{"compound": "Ni2ZnAl", "space_group": "P-3m1, trigonal", "method": "r2SCAN", "total magnetic moment [μB/formula unit]": 0.00}
{"compound": "K2ZnMnF7", "space_group": "Imma, orthorhombic", "method": "r2SCAN", "remark": "another spin order may be lower", "total magnetic moment [μB/formula unit]": 4.00}
{"compound": "K3Na(NO3)2", "space_group": "P-3m1", "method": "r2SCAN", "total magnetic moment [μB/formula unit]": 0.00}
{"compound": "FeIr2Ni", "space_group": "P4/mmm, tetragonal", "method": "PBE", "remark": "not the ground state; doubtful", "total magnetic moment [μB/formula unit]": 1.78}
{"compound": "Fe3Mo2Cl12", "space_group": "P1, triclinic", "method": "r2SCAN+U+rVV10", "total magnetic moment [μB/formula unit]": 4.00}
{"compound": "CaPbTi2O6", "space_group": "Amm2", "method": "r2SCAN+rVV10", "total magnetic moment [μB/formula unit]": 0.00}
{"compound": "La4MgMo2O12", "space_group": "R-3", "method": "HSE06", "total magnetic moment [μB/formula unit]": 0.00}
{"compound": "LuScTe2", "space_group": "R-3m, rhombohedral", "method": "r2SCAN", "total magnetic moment [μB/formula unit]": 0.00}
{"compound": "strontium chromium rhenium oxide", "space_group": "Fm-3m, cubic", "method": "optB86b-vdW+U", "remark": "doubtful", "total magnetic moment [μB/formula unit]": 1.0}
{"compound": "Sc2TiN3", "space_group": "P-3m1", "method": "r2SCAN", "total magnetic moment [μB/formula unit]": 0.00}
{"compound": "Sr6BiS2ClF10", "space_group": "I4mm, tetragonal", "method": "r2SCAN+rVV10", "total magnetic moment [μB/formula unit]": 0.00}
{"compound": "In2Bi", "space_group": "P63/mmc", "method": "r2SCAN+rVV10", "total magnetic moment [μB/formula unit]": 0.00}
{"compound": "Fe3Ga5O12", "space_group": "P2_1, monoclinic", "method": "r2SCAN", "total magnetic moment [μB/formula unit]": 0.00}
{"compound": "LiCr2As3", "space_group": "P6_3/mcm, hexagonal", "method": "PBE", "total magnetic moment [μB/formula unit]": 4.19}
{"compound": "Nb7SbSi8O32", "space_group": "I-42m, tetragonal", "method": "r2SCAN", "total magnetic moment [μB/formula unit]": 0.00}
{"compound": "perovskite strontium ferrate(IV)", "method": "rVV10+U", "total magnetic moment [μB/formula unit]": 4.02}
{"compound": "LiCu3", "space_group": "Pm-3m, cubic", "method": "r2SCAN", "total magnetic moment [μB/formula unit]": 0.00}
{"compound": "Cu2ZnIn2S5", "space_group": "C222_1, orthorhombic", "method": "HSE06", "total magnetic moment [μB/formula unit]": 0.00}
{"compound": "Ru2MnSn", "space_group": "P4/mmm", "method": "r2SCAN", "total magnetic moment [μB/formula unit]": 0.00}
{"compound": "NiGeO3", "space_group": "R-3, rhombohedral", "method": "r2SCAN", "total magnetic moment [μB/formula unit]": 0.00}
{"compound": "DyBiSe3", "space_group": "R3m, rhombohedral", "method": "HSE06+D3", "remark": "4f moments left out", "total magnetic moment [μB/formula unit]": 0.00}
{"compound": "shandite-type Pd3Pb2S2", "method": "r2SCAN", "total magnetic moment [μB/formula unit]": 0.00}
{"compound": "Zr6VRu5", "space_group": "Immm, orthorhombic", "method": "r2SCAN", "total magnetic moment [μB/formula unit]": 0.00}
{"compound": "ZrTi3N3", "space_group": "R3m", "method": "r2SCAN", "total magnetic moment [μB/formula unit]": 0.00}